Sr2AuP [R3m, rhombohedral] by PBEsol+D3(BJ) → unit cell volume (hexagonal axes) 349.3 Å³, number of atoms in the cell 12, volume per atom 29.11 Å³
MgCdSe2 [P1] by WC → unit cell volume 215.5 Å³, number of formula units Z 2, volume per atom 26.94 Å³
SrCa3Pt [Pbcm, orthorhombic] by r²SCAN → cell volume V (Z = 4) 709.0 Å³
CsScS2 [P-3m1] by PET-OMat-S+D3(BJ) (machine-learned potential) → volume of the unit cell (Z = 1) 101.4 Å³
PbBi [C2/m, monoclinic] by PBE → unit cell volume 559.7 Å³, number of atoms in the cell 16
LaInCN2O2 [P3m1, trigonal] by r²SCAN → unit cell volume (Z = 1) 102.5 Å³, volume per atom 14.64 Å³
La3As2P [P-3m1, trigonal] by HSEsol → volume of the conventional unit cell (6 atoms) 169.1 Å³
HfCoNiSi2 [C2/m, monoclinic] by PBEsol → unit cell volume (20 atoms) 262.1 Å³
PdAs [Fm-3m, cubic] by r²SCAN → cell volume (8 atoms) 139.9 Å³, volume per atom 17.49 Å³
SrMgHfTiO6 [F-43m, cubic] by PBE → cell volume V 509.6 Å³, number of atoms in the cell 40
Heusler Ru2HfSn [Fm-3m, cubic] by PBE → conventional cell volume 267.7 Å³, number of atoms in the cell 16, volume per atom 16.73 Å³
In3GaTe4 [I422, tetragonal] by PBE → unit cell volume 512.3 Å³, number of atoms in the cell 16